1. BaS4SnZn [Fdd2]: r²SCAN+rVV10 and r²SCAN electron polaron coupling constant α 1.25, electron polaron binding energy E_p 40 meV, e⁻ polaron eff. mass 0.58 m0, hole–LO-phonon Fröhlich coupling α_h 2.26, binding energy E_pol of a hole polaron 74 meV, mean polar LO phonon energy 31 meV
2. BaN4Nb2 [Cc]: r2SCAN meta-GGA electron polaron coupling constant α 2.29, electron polaron binding energy E_p 143 meV, e⁻ polaron eff. mass 2.9 m0, hole–LO-phonon Fröhlich coupling α_h 3.13, binding energy E_pol of a hole polaron 195 meV
3. GaNbPt [F-43m]: r2SCAN meta-GGA electron polaron coupling constant α 0.088, electron polaron binding energy E_p 2.6 meV, e⁻ polaron eff. mass 0.16 m0, hole–LO-phonon Fröhlich coupling α_h 0.143, binding energy E_pol of a hole polaron 4.3 meV
4. Sm3CuSnS7 [P63]: r2SCAN meta-GGA electron polaron coupling constant α 1.54, electron polaron binding energy E_p 51 meV, e⁻ polaron eff. mass 1.2 m0, hole–LO-phonon Fröhlich coupling α_h 1.60, binding energy E_pol of a hole polaron 52 meV, polaronic hole mass 1.4 m0
5. calcium zirconium trioxide [R3c]: r2SCAN meta-GGA electron polaron coupling constant α 4.25, electron polaron binding energy E_p 363 meV, hole–LO-phonon Fröhlich coupling α_h 4.66, binding energy E_pol of a hole polaron 399 meV, mean polar LO phonon energy 80 meV
6. MoO6Sr3 [C2/m]: r2SCAN meta-GGA electron polaron coupling constant α 4.21, electron polaron binding energy E_p 226 meV, e⁻ polaron eff. mass 3.9 m0, hole–LO-phonon Fröhlich coupling α_h 6.28, mean polar LO phonon energy 50 meV
7. strontium zinc tungstate [I4/m]: r2SCAN meta-GGA electron polaron coupling constant α 4.15, electron polaron binding energy E_p 293 meV, e⁻ polaron eff. mass 6.6 m0, mean polar LO phonon energy 67 meV
8. GeK3Se3 [C2/m]: r²SCAN+rVV10 and r²SCAN electron polaron coupling constant α 2.41, electron polaron binding energy E_p 49 meV, e⁻ polaron eff. mass 0.98 m0, mean polar LO phonon energy 20 meV
9. barium zinc oxide [Pnma]: r2SCAN meta-GGA electron polaron coupling constant α 1.96, electron polaron binding energy E_p 103 meV, e⁻ polaron eff. mass 0.63 m0, mean polar LO phonon energy 51 meV